Cs3GaF6 (space group P-1); DFT (r2SCAN); enthalpy of formation: -3.04 eV atom⁻¹
Ni28Si42N (space group P1), no spin; DFT (r2SCAN); enthalpy of formation: -0.36 eV atom⁻¹
La6SbPSe4 (space group C2/m); hybrid DFT (HSE06); enthalpy of formation: -2.04 eV atom⁻¹
2H-CuAlO2 (space group P63/mmc); hybrid DFT (HSE06); enthalpy of formation: -2.19 eV atom⁻¹
LiNdGe (space group #189); DFT (r2SCAN); enthalpy of formation: -0.78 eV atom⁻¹
Sn₅SSe₃Te (space group #107); AM05 (remark: doubtful: it includes the strain energy of another functional's geometry); enthalpy of formation: -0.41 eV atom⁻¹
Y₈S₇ (space group #225); DFT (r2SCAN); enthalpy of formation: -2.12 eV atom⁻¹
NaLiPaSe3 (space group P21/m); r²SCAN+rVV10; enthalpy of formation: -1.53 eV atom⁻¹
Y₂LaSi₆ (space group #191); OFR2; enthalpy of formation: -0.58 eV atom⁻¹
ScPdAu4 (space group C2/m); PET-OMAD-S (machine-learned potential); enthalpy of formation: -0.51 eV atom⁻¹
CsIBr (space group #8); MACE-MPA-0 (machine-learned potential); enthalpy of formation: -1.32 eV atom⁻¹
Ca₂Pt₄GaSi₃ (space group #115); DFT (r2SCAN); enthalpy of formation: -1.01 eV atom⁻¹
Cd₄As₂Br₃ (space group #205); r²SCAN+rVV10; enthalpy of formation: -0.61 eV atom⁻¹
rock-salt YbS (space group Fm-3m); hybrid DFT (HSE06); enthalpy of formation: -2.28 eV atom⁻¹ [expt.: formation enthalpy -97.9 kcal/mol (298 K)]
V₂Fe (space group #164); DFT (r2SCAN); enthalpy of formation: -0.03 eV atom⁻¹
NbTi₂Se₆ (space group #12); optB88-vdW (remark: doubtful: it includes the strain energy of another functional's geometry); enthalpy of formation: -1.06 eV atom⁻¹
Ru₅AuGa₆ (space group #71); DFT (r2SCAN); enthalpy of formation: -0.33 eV atom⁻¹
TiVO₄ (space group #119); RPA@r²SCAN; enthalpy of formation: -2.77 eV atom⁻¹
SrGeRuO₆ (space group #163); DFT (r2SCAN); enthalpy of formation: -1.79 eV atom⁻¹
InGa₅As₆ (space group #156); DFT-PBEsol; enthalpy of formation: -0.27 eV atom⁻¹
Ba₂AgCu₄Sb₃ (space group #115); PET-OMat-S (machine-learned potential); enthalpy of formation: -0.41 eV atom⁻¹
BaSrBe4N4 (space group P4/nbm); r²SCAN+rVV10; enthalpy of formation: -1.23 eV atom⁻¹
CaTeO4 (space group P2/c); DFT (r2SCAN); enthalpy of formation: -1.96 eV atom⁻¹
Ag3Ge2 (space group Imma); DFT (r2SCAN); enthalpy of formation: 0.08 eV atom⁻¹